We ran r2SCAN on InWN3 (C2/m) and found that its unit-cell volume is 269.8 Å³ and its number of formula units Z is 4.

We ran r²SCAN+U on Mg9MnO10 (Cmmm) and found that its volume of the conventional unit cell is 380.0 Å³ and its number of formula units Z is 2.

When MnPt4 (C2/m) is calculated with r2SCAN, the volume of the unit cell (Z = 32) is 2411 Å³.

When Ru3CuAl8 (C2/m) is calculated with MACE-MPA-0 (machine-learned potential), the unit cell volume (24 atoms) is 334.2 Å³.

We ran r2SCAN on In3Ga2P5 (P4/mmm) and found that its cell volume is 208.0 Å³ and its number of atoms in the cell is 10.

We ran PBEsol on Co4PdPt5Ni2 (P1) and found that its conventional cell volume (12 atoms) is 155.8 Å³ and its volume per atom is 12.98 Å³.

We ran TM on A15 Mo3Sn and found that its cell volume V is 131.5 Å³ and its number of atoms in the cell is 8.

When ordered In0.5Ga0.5S (P-6m2) is calculated with r²SCAN+D3(BJ), the cell volume is 191.1 Å³ and the number of atoms in the cell is 8.

We ran PW91 on SnPb2S3 (Immm) and found that its volume of the conventional unit cell is 315.6 Å³ and its number of formula units Z is 2.

When Ba2MgSb2 (P-3m1) is calculated with r2SCAN, the unit cell volume (5 atoms) is 197.7 Å³ and the volume per atom is 39.55 Å³.

When HfZrC2 (R-3m) is calculated with PBEsol, the unit-cell volume (hexagonal axes) is 149.6 Å³ and the number of formula units Z is 3.

We ran r2SCAN on W2VSi6 (Fmmm) and found that its cell volume V (36 atoms) is 473.7 Å³.

When TiNbS3Te (P3m1) is calculated with PBE+D3(BJ), the cell volume is 120.0 Å³, the number of atoms in the cell is 6 and the volume per atom is 20.00 Å³.

We ran r2SCAN on CuAuAl2 (Pmm2) and found that its unit cell volume (4 atoms) is 59.52 Å³ and its volume per atom is 14.88 Å³.

When Heusler FeCo2Sn (Fm-3m) is calculated with HSE06, the cell volume (Z = 4) is 214.4 Å³.

When La4CoBi2 (Cmmm) is calculated with vdW-DF-cx, the volume of the unit cell is 416.2 Å³ and the number of formula units Z is 2.

We ran SevenNet-0 (machine-learned potential) on NaMnCl3 (R-3) and found that its conventional cell volume (hexagonal axes, 30 atoms) is 719.3 Å³.

We ran r²SCAN+D3(BJ) on ordered InAl0.5Ga0.5Se3 (R3m) and found that its conventional cell volume (hexagonal axes, 30 atoms) is 762.4 Å³ and its volume per atom is 25.41 Å³.

When LaB6 (Pm-3m) is calculated with PET-OMat-S (machine-learned potential), the volume of the conventional unit cell is 71.72 Å³, the number of atoms in the cell is 7 and the volume per atom is 10.25 Å³.

We ran PBEsol on RuVCN (P6_3mc) and found that its volume of the unit cell (Z = 2) is 74.16 Å³ and its volume per atom is 9.270 Å³.

We ran PBE on TiRu2Be (Fm-3m) and found that its unit cell volume (Z = 4) is 206.2 Å³.

When ordered In0.75Ga0.25N (P2/m) is calculated with PBEsol, the volume of the conventional unit cell is 189.6 Å³ and the number of atoms in the cell is 16.

We ran r²SCAN+rVV10 on antifluorite Rb2Te (Fm-3m) and found that its unit cell volume is 608.9 Å³ and its number of formula units Z is 4.

When L10 FeCo (P4/mmm) is calculated with PBEsol, the unit-cell volume (2 atoms) is 21.90 Å³.

When CsSc3Te4 (P6_3/mmc) is calculated with r²SCAN+rVV10, the volume of the conventional unit cell is 479.0 Å³ and the number of atoms in the cell is 16.

We ran PBEsol on Na2Li2ScNbN4 (Pm) and found that its cell volume (10 atoms) is 117.3 Å³.

When SrTlO6I (P312) is calculated with r²SCAN+D3(BJ)-ATM, the unit cell volume is 136.7 Å³ and the number of atoms in the cell is 9.

We ran r2SCAN on LiPrAs (P4/nmm) and found that its cell volume V is 129.3 Å³ and its number of formula units Z is 2.

We ran PBEsol on HfRh3Ge2 (P63/mmc) and found that its unit cell volume (Z = 2) is 179.0 Å³.

When CuAu-type In0.5Ga0.5P is calculated with r²SCAN+rVV10, the cell volume (4 atoms) is 90.68 Å³.

When CdIn2GeAs4 (I-42m) is calculated with HSE06, the cell volume V is 428.1 Å³ and the number of atoms in the cell is 16.

We ran r2SCAN on SrPt2InSb (P2_1/m) and found that its unit cell volume is 231.9 Å³, its number of atoms in the cell is 10 and its volume per atom is 23.19 Å³.